When an AlGaSb2(11-20) slab (space group No. 160) (top layer AlGaSb2, then AlGaSb2) is calculated with r²SCAN+rVV10, the tensile surface stress τ averaged over in-plane directions is 0.5 N/m.

When the (011) surface of K3GaTe3 (space group P21/c) (ending in Te over K and Ga) is calculated with r²SCAN+rVV10, the tensile surface stress τ averaged over in-plane directions is 0.3 N/m.

When a Bi3Te4(10-11) slab (space group No. 166) (top layer Bi, then Te, Te, Bi and Te) is calculated with r²SCAN+rVV10, the tensile surface stress τ averaged over in-plane directions is 0.6 N/m.

When a Cd5Te4S(11-20) slab (space group No. 160) (top layer Cd5Te4S, then Cd5Te4S) is calculated with r²SCAN+rVV10, the tensile surface stress τ averaged over in-plane directions is 0.4 N/m.

When the (0001) surface of SmOs2 (space group P63/mmc) (ending in half a plane of Os over Sm) is calculated with r²SCAN, the tensile surface stress τ averaged over in-plane directions is 0.1 N/m.

We ran r²SCAN on a double perovskite IrZnLa2O6(010) slab (top layer a half-occupied layer of O, then a half-occupied layer of O, La, O, ZnIr, O, La, 2 O, 2 O and La) and found that its tensile surface stress τ averaged over in-plane directions is 0.3 N/m.

When a Sc4AsSe4(001) slab (space group No. 87) (top layer Sc4AsSe4, then Sc4AsSe4) is calculated with r²SCAN, the tensile surface stress τ averaged over in-plane directions is 1.3 N/m.

We ran r²SCAN+rVV10 on the (100) surface of C4H4BrCsN2O3 (space group P21/c) (ending in H over H and O) and found that its tensile surface stress τ averaged over in-plane directions is 0.3 N/m.